Calculated properties

crystal	space group	case	functional	remark	result
orthorhombic LiZn(CO3)(OH)	Pmn2_1	Al_Zn	r2SCAN with HSE06 band edges	further charges may be stable	ZPL (h⁺ capture at q = 0) 3.85 eV; Franck–Condon shift for hole capture at charge 0 2.60 eV; average vibrational quantum for hole capture by a center of charge 0 102 meV; lower bound to the Huang-Rhys S factor for hole capture at a centre in charge state 0 25.5; PL peak position for radiative hole capture by the 0 charge state 1.25 eV
FeSi2	Cmce	N on Si's site, site 16g at 0.13 0.23 0.45	r2SCAN with HSE06 band edges	-	zero-phonon line energy E_ZPL for capture of an electron by the defect with charge 0 0.92 eV; relaxation energy E_rel (electron capture, initial charge 0) 0.19 eV; average phonon energy for electron capture in charge state 0 40 meV; S (Huang–Rhys, lower bound) for e⁻ capture at q = 0 4.8; classical electron capture barrier ΔE_b (initial charge 0) 0.69 eV; luminescence peak if a centre of charge 0 captures an electron radiatively 0.73 eV